Crystal & Space group & Method & Result \\
\hline
tetragonal Ni12Mn3Sb & #123 & DFT (r2SCAN) & hull distance 12 meV per atom; cohesive energy 4.43 eV atom⁻¹; DOS at the Fermi level 0.51 per eV per atom; unrenormalized Sommerfeld coefficient γ_0 19.0 mJ/(mol K²); calculated density 8.91 g/cc; ΔE_f with SOC -0.171 eV atom⁻¹ \\
tetragonal AlGa2Fe5 & #139 & DFT (r2SCAN) & hull distance 91 meV per atom; cohesive energy 4.15 eV atom⁻¹; DOS at the Fermi level 0.56 per eV per atom; unrenormalized Sommerfeld coefficient γ_0 10.48 mJ/(mol K²); calculated density 7.35 g/cc \\
rhombohedral InScMn2O6 & #146 & r²SCAN+U & entropy of lattice vibrations at 50 K 7 J/(mol K); entropy of lattice vibrations at 100 K 35 J/(mol K); entropy of lattice vibrations at 200 K 111 J/(mol K); entropy of lattice vibrations at 298 K 180 J/(mol K); entropy of lattice vibrations at 600 K 332 J/(mol K); entropy of lattice vibrations at 1000 K 454 J/(mol K) \\
Ti3Mo2C3N2 & P63/mmc & r²SCAN, quasi-harmonic to first order, at constant pressure, with the electrons' part, if any & r2SCAN isobaric heat capacity at room temperature 180 J/(mol K) \\